{"compound": "YZrSn", "space_group": "P4/nmm, #129", "system": "lattice parameters set to YZrBi values", "method": "HSE", "density of states N(E) averaged over approximately E_F ± 0.2 eV [states/eV per atom]": 0.516}
{"compound": "Mo2IrAl9", "space_group": "P312", "method": "PET-MAD-S 1.6 (machine-learned potential)", "wavenumber of the lowest-lying optical phonon at the Brillouin zone centre (negative if imaginary) [cm⁻¹]": 99.21}
{"compound": "Mn2AuC", "space_group": "P63/mmc", "method": "r²SCAN", "maximum local spin magnetic moment μ_spin within a sphere [Bohr magnetons]": 2.75, "average spin splitting within 1 eV below the valence band maximum [eV]": 0.045, "average spin splitting within 1 eV above the conduction band minimum [eV]": 0.052, "highest degree of spin polarisation of an electric current [%]": 0.0, "ΔE (lowest non-altermagnetic order minus lowest altermagnetic order) [meV per magnetic atom]": 3.8}
{"compound": "β-FeB", "space_group": "Pnma", "system": "Fe 2p core level, reference: LaFePO, in space group 129", "method": "r²SCAN", "BE relative to E_F [eV]": 707.60, "XPS binding energy shift [eV]": 0.80, "initial-state shift [eV]": 0.83, "BE shift due to core-hole screening [eV]": -0.03}
{"compound": "Ga₅As₄Sb", "space_group": "R3m, #160", "system": "at 6 GPa", "method": "GGA-PBEsol", "theoretical band-gap energy [eV]": 0.00}
{"compound": "Cs₂TlLaBr₆", "space_group": "P2₁/c, #14", "method": "r2SCAN+rVV10", "EFG V_zz (Cs) [×10²¹ V/m²]": -2.19, "EFG asymmetry (Cs)": 0.74, "Cs NQCC (absolute value) [MHz]": 0.181, "max. NQR freq. (Cs) [MHz]": 0.037, "EFG V_zz (Tl) [×10²¹ V/m²]": 3.78, "EFG asymmetry (Tl)": 0.32}
{"compound": "Si6O11S2", "space_group": "C2", "method": "r²SCAN", "volumetric mass density [g/cm3]": 2.21, "cohesive energy [eV per atom]": 6.07}
{"compound": "NiRhNbO₆", "space_group": "P4₂nm, #102", "method": "HSE", "ε_∞": 11.3, "n": 3.35, "optical anisotropy Δn": 0.142, "reflectance in the transparent region below the gap": 0.292, "α_e [Å³ per formula unit]": 17.9}
{"compound": "VWB₃", "space_group": "Cmcm, #63", "method": "r²SCAN", "B_0 [GPa]": 323}
{"compound": "BaZn(CO₃)F₂(0001)", "space_group": "P6₃/m, #176", "system": "ZnCO₃ termination above F, from the bulk band edges", "method": "HSE", "surface ionization energy [eV]": 7.93}
{"compound": "ScCu₄In", "space_group": "F4̄3m, #216", "system": "neutral Cu-site vacancy (VCu), copper chemical potential at its upper limit", "method": "r²SCAN", "defect formation enthalpy ΔH_f [eV]": 1.31}
{"compound": "Nb2Ir2GaBi", "space_group": "I-42d", "method": "HSE", "theoretical band-gap energy [eV]": 1.10}
{"compound": "Ru2TaIn", "space_group": "Fm-3m", "method": "r²SCAN", "ΔH_f [eV per atom]": -0.43}
{"compound": "Ba₂LaAg₅Se₆", "space_group": "C2/m, #12", "method": "strained cells' stresses (r2SCAN+rVV10)", "longitudinal (P-wave) modulus fed into AMSET [GPa]": 79}
{"compound": "Sr₂LaCu₃O₇", "space_group": "Pmmm, #47", "method": "r²SCAN", "volumetric mass density [g/cm3]": 6.07, "energy above the convex hull of competing phases [meV per atom]": 29, "cohesive energy [eV per atom]": 5.04, "electronic DOS g(E_F) [per eV per atom]": 0.19}
{"compound": "Ba₃P₄", "space_group": "Fdd2, #43", "system": "holes in the valence band", "method": "r2SCAN with spin–orbit coupling", "remark": "The undoped crystal's own electrons and holes change the coefficient by 10 μV/K or more up to 10¹⁸ per cm³ at 600 K and up to 10¹⁹ at 900 K, and the second set's often at heavier doping and lower temperature too. Those values, of which some even have their sign reversed, hang on the gap, and on giving electrons and holes the same relaxation time. r2SCAN usually makes a gap too narrow. HSE06 gives these bands a gap of 1.09 eV", "absolute Seebeck coefficient S(T = 900 K) at doping level N = 1e+18 cm⁻³ [μV/K]": -108, "absolute Seebeck coefficient S(T = 900 K) at doping level N = 1e+19 cm⁻³ [μV/K]": 364, "absolute Seebeck coefficient S(T = 900 K) at doping level N = 1e+20 cm⁻³ [μV/K]": 305, "absolute Seebeck coefficient S(T = 900 K) at doping level N = 1e+21 cm⁻³ [μV/K]": 147}
{"compound": "Ba₂PdO₂F₂", "space_group": "I4/mmm, #139", "method": "r²SCAN", "bulk modulus [GPa]": 88.7}
{"compound": "HgCd₂ZnSe₄", "space_group": "P4̄2m, #111", "system": "temperature: 300", "method": "r2SCAN+rVV10", "lattice contribution to the c-axis thermal conductivity at 300 K from Boltzmann transport theory at the r2SCAN level [W/m·K]": 1.39}
{"compound": "K₂GeAs₂", "space_group": "Ibam, #72", "method": "r2SCAN with spin–orbit coupling", "remark": "The undoped crystal's own electrons and holes change the coefficient by 10 μV/K or more up to 10¹⁸ per cm³ at 900 K, and the second set's often at heavier doping and lower temperature too. Those values hang on the gap, and on giving electrons and holes the same relaxation time. r2SCAN usually makes a gap too narrow. HSE06 gives these bands a gap of 1.58 eV", "intrinsic Seebeck coefficient along the a axis at 600 K [μV/K]": -812, "intrinsic Seebeck coefficient along the a axis at 900 K [μV/K]": -510, "intrinsic Seebeck coefficient along the b axis at 600 K [μV/K]": -421, "intrinsic Seebeck coefficient along the b axis at 900 K [μV/K]": -398, "Seebeck tensor component S_cc at 600 K without doping [μV/K]": 259, "Seebeck tensor component S_cc at 900 K without doping [μV/K]": 93}
{"compound": "I41/amd Sn(101) on I41/a NbO2(100)", "method": "r2SCAN+rVV10", "remark": "this method failed a lab check: work of separation", "ideal work of separation (W_sep) [J/m2]": 0.65}
{"compound": "CaAu6Ga4", "space_group": "P-6", "method": "r²SCAN", "nearest-neighbour bond length d(Au–Ga) [Å]": 2.50, "nearest-neighbour bond length d(Ca–Au) [Å]": 3.02}
{"compound": "CuVS₂", "space_group": "R3m, #160", "method": "r²SCAN", "average electron effective mass [m_0]": 2.60}
{"compound": "MgCdZn3S5", "space_group": "R3m", "method": "r²SCAN", "ε(0)": 8.3}
{"compound": "CrVAsO₆", "space_group": "P4₂nm, #102", "method": "r2SCAN+U", "maximum local spin magnetic moment μ_spin within a sphere [Bohr magnetons]": 2.35, "average spin splitting within 1 eV below the valence band maximum [eV]": 0.030, "average spin splitting within 1 eV above the conduction band minimum [eV]": 0.027, "ΔE (lowest non-altermagnetic order minus lowest altermagnetic order) [meV per magnetic atom]": 7.7}